Calculated properties

Formula	Symmetry	System	Functional	Remark	Result
tellurium dioxide	Ima2	-	HSE06+D3	-	mean electron effective mass 0.53 electron masses
TlGaSSe	C2/m	+3% uniaxial strain along [100], other dimensions held	DD-r2SCANH	-	theoretical band gap 1.12 eV
RbV5S8	Cm	-	r2SCAN shifted to the HSE06 gap	-	refractive index at 589 nm (at 18° from a) 3.24; refractive index at 589 nm (along b) 3.51; refractive index at 589 nm (at 33° from c) 3.81
CaTiF5	C2/c	sulfur substituting for fluorine (SF) (site 1 of 3), on 1 of 20 sublattice sites	PBEsol+DMFT	-	largest lasting moment of a d shell in the paramagnet 0.982 μB; largest instantaneous moment of a d shell 1.220 μB
amorphous Si0.94Mg0.06O1.94	-	-	HSE	a learned potential made the glass	theoretical gap with tail states 6.105 eV
Sr2Ca2Sb2S	I4/mmm	[001]–[110] shear strain: +6.75%	HSE	-	theoretical band gap 1.33 eV
K2Cr(CO3)(PO4)	P21/m	-	r2SCAN+U	-	electron density of states mass 6.0 m_e; effective density of conduction states at 300 K 3.7e+20 per cm³; distance to the next conduction band of its spin 0.44 eV; hole mass 7.4 m_e; hole density of states mass 7.2 m_e; effective density of valence states at 300 K 4.9e+20 per cm³
Cu4Au3Al	Immm	-	r²SCAN	-	states at Fermi level with spin-orbit coupling 0.24 per eV per atom